First-principles data

compound & symmetry & theory & result \\
\hline
AlWVTi & F4̄3m, No. 216 & r2SCAN & magnetic moment per formula unit 0.13 μB \\
Ba2ZnBi2 & Ibam & r2SCAN+rVV10 & total magnetic moment per formula unit 0.00 μB \\